BaAu2Se2 (I41/amd); r2SCAN+rVV10; density: 7.91 g/cm³; energy above competing phases: 22 meV/atom; cohesive energy: 4.02 eV/atom